Simulation summary

| compound | symmetry | system | functional | result |
|---|---|---|---|---|
| Er3Au4Al4 | Immm | - | r²SCAN | volumetric mass density 10.76 g cm⁻³; ΔE vs. competing phases -9 meV per atom; density of states at the Fermi level 0.46 per eV per atom |
| RhPtZn2 | Fm-3m | - | r²SCAN | imaginary part of the dielectric constant due to interband transitions at 0.5 eV 13; imaginary part of the dielectric constant due to interband transitions at 0.75 eV 15; imaginary part of the dielectric constant due to interband transitions at 1 eV 18; imaginary part of the dielectric constant due to interband transitions at 1.25 eV 21; imaginary part of the dielectric constant due to interband transitions at 1.5 eV 21; imaginary part of the dielectric constant due to interband transitions at 2 eV 20 |
| NbPd3Zn2(100) | P4/mmm | top layer a half layer of NbZn2, then 3 Pd | r²SCAN | surface energy per unit area 1.97 J/m^2 |
| NaAcN2H2 | Cm | - | r2SCAN+U, at the ground state's structure | predicted Ce³⁺ 5d level position below the host CBM -0.20 eV |
| Ca6ZrSe8 | Fm-3m | neutral missing Se atom (VSe) (6-fold site), 30 atoms per supercell, pure elements as reference | GGA-PBEsol | defect formation energy 4.42 eV |
| Sn3Si2 | Imm2 | - | SevenNet-l3i5 (machine-learned potential) | atomic volume 29.1 Å³ per atom |
| Co(SO4)F | P-1 | - | HSE06 | computed Eg^dir 2.64 eV |
| Nb3CoAl3Ge2 | P-62m | - | r²SCAN | PDOS(EF) of niobium 4d orbitals per eV per atom of Nb 0.51; PDOS(EF) of cobalt 3d orbitals per eV per atom of Co 0.60; PDOS(EF) of aluminum 3p orbitals per eV per atom of Al 0.068; PDOS(EF) of germanium 4s orbitals per eV per atom of Ge 0.003; PDOS(EF) of germanium 4p orbitals per eV per atom of Ge 0.043 |